Computed values

| formula | symmetry | system | theory | remark | result | experiment |
|---|---|---|---|---|---|---|
| wurtzite MgS | - | - | r2SCAN | - | formation energy from the elements -1.66 eV/atom | MgS (Fm-3m): formation enthalpy -346 kJ/mol (298.15 K) |
| Pt5Al | P-62m | - | PBEsol | - | minimum optical phonon frequency ω_min at the Γ point (imaginary modes negative) 70.68 cm-1 | - |
| interface between Ti5Ge3 and InAlAs2(110) | - | - | r2SCAN | - | interfacial energy 0.74 J/m^2 | - |
| ScGa2AlN4 | P-4m2 | - | rSCAN | - | effective mass of electrons 0.30 m_0 | - |
| TiNiSi-type TiPtGe | - | electron transport | r²SCAN + SOC | The undoped crystal's own electrons and holes change the coefficient by 10 μV/K or more up to 10²⁰ per cm³ at 300 K, up to 10²¹ at 600 K and up to 10²¹ at 900 K, and the second set's often at heavier doping and lower temperature too. Those values, of which some even have their sign reversed, hang on the overlap, and on giving electrons and holes the same relaxation time. HSE06 gives these bands no gap | Seebeck coefficient S at T = 600 K and doping concentration 1e+18 cm⁻³ 13 μV/K; Seebeck coefficient S at T = 600 K and doping concentration 1e+19 cm⁻³ 12 μV/K; Seebeck coefficient S at T = 600 K and doping concentration 1e+20 cm⁻³ 0 μV/K; Seebeck coefficient S at T = 600 K and doping concentration 1e+21 cm⁻³ -58 μV/K | - |
| BaAgAs2 | Cmcm | - | r²SCAN+rVV10 | - | second-order elastic constant C44 25.7 GPa; second-order elastic constant C55 16.4 GPa; second-order elastic constant C66 32.7 GPa | - |
| NbSeTe | - | sheet, two layers, turned 180°, Se over Nb | rev-vdW-DF2 | - | near-Fermi-level density of states (DOS, window half-width ≈ 0.2 eV) 1.044 states/eV per atom | - |
| AsTe | Fm-3m | - | LDA | - | near-Fermi-level density of states (DOS, window half-width ≈ 0.4 eV) 0.519 states/eV per atom | - |
| RbAuUTe3 | Cmcm | - | r²SCAN+rVV10 | - | average Bader volume per Rb atom 28.1 Å3; average Bader volume per Au atom 26.1 Å3; average Bader volume per U atom 22.2 Å3; average Bader volume per Te atom 41.2 Å3 | - |
| Sr2Cr3O8 | P-1 | at 600 K | r²SCAN+U | - | lattice thermal conductivity κL in the a direction 4.3 W/(m·K); lattice thermal conductivity along the b axis 3.7 W/(m·K); κph ∥ c 3.5 W/(m·K) | - |
| TiSiO4 | I41/a | - | HISS | - | calculated minimum vertical band gap 5.015 eV | - |
| Na3LiU3S8 | R-3m | - | r2SCAN | - | in-plane (ab) electron effective mass 3.6 m_0 | - |